Computed values

Task: estimate the r2SCAN+rVV10 result for Y4AsTe3 (Cmmm, No. 65).
Answer: volume 27.9 Å³ per atom

Task: estimate the r2SCAN shifted to the HSE06 gap result for cadmium selenite (P21/c, No. 14).
Answer: onset of direct absorption at 1 per μm 5.23 eV, calculated onset above band gap 0.10 eV, onset of direct absorption at 10 per μm 5.63 eV, direct absorption at 589 nm 0.00 per μm and efficiency of an ideal solar cell 0.5 μm thick by direct absorption 0.0 %

Q: What does r2SCAN give for intermetallic Y2Rh (Pnma, No. 62)?
A: The wavelength (dip in reflectance) is 610 nm and the reflectance (dip in reflectance) is 46 %.

Task: estimate the HSE06 result for Cs3K(O2)3 (R-3c, No. 167).
Answer: calculated band gap 0.00 eV

Task: estimate the r2SCAN result for YAuAl4Si2 (R-3m).
Answer: elastic constant (C11) 178 GPa, elastic constant (C12) 66.7 GPa, elastic constant (C13) 50.1 GPa, elastic constant (C33) 165 GPa, elastic constant (C44) 54.7 GPa and elastic constant (C14) 12.5 GPa

Task: estimate the r2SCAN result for intermetallic SrMgAu2Al2 (P-3m1, No. 164).
Answer: states at Fermi level with spin-orbit coupling 0.31 per eV per atom

Task: estimate the r2SCAN result for Sr5Ca (Pmmn).
Answer: mean Bader basin volume (Sr) 49.4 Å³ and mean Bader basin volume (Ca) 79.5 Å³

Task: estimate the r2SCAN + spin-orbit coupling result for free carriers (electrons) in high carnegieite (NaAlSiO4).
Answer: Seebeck coefficient at 600 K (doping 1e+18 per cm³) -498 μV/K, Seebeck coefficient at 600 K (doping 1e+19 per cm³) -302 μV/K and Seebeck coefficient at 600 K (doping 1e+20 per cm³) -127 μV/K

Q: What does r2SCAN give for HfZr2TiSi6Se2 (P4mm, No. 99)?
A: The bulk modulus is 110 GPa.

Q: What does r2SCAN give for La3Pt4Zn7 (C2/m)?
A: The calculated band gap with spin-orbit coupling is 0.00 eV.

Task: estimate the r2SCAN result for Y4As2PSe (P2/m, No. 10).
Answer: elastic constant (C11) 160 GPa, elastic constant (C12) 41.1 GPa, elastic constant (C13) 54.6 GPa, elastic constant (C22) 160 GPa, elastic constant (C23) 54.6 GPa and elastic constant (C33) 145 GPa

Task: estimate the r2SCAN + spin-orbit coupling result for p-type conduction in K3Sb2(NO3)2F7 (C2/m, No. 12) (remark: The holes are so heavy that they may hop rather than move in bands, which the calculation assumes).
Answer: Seebeck coefficient at 300 K (doping 1e+18 per cm³) 727 μV/K, Seebeck coefficient at 300 K (doping 1e+19 per cm³) 528 μV/K, Seebeck coefficient at 300 K (doping 1e+20 per cm³) 330 μV/K and Seebeck coefficient at 300 K (doping 1e+21 per cm³) 129 μV/K